DFT results

trigonal Ti3NbAl2 (space group #164), (11-20) facet / r2SCAN (remark: on (11−20), N next to Nb and Ti, H to Al and Ti) / r²SCAN co-adsorption energy of adjacent NH3 fragments: -2.01 eV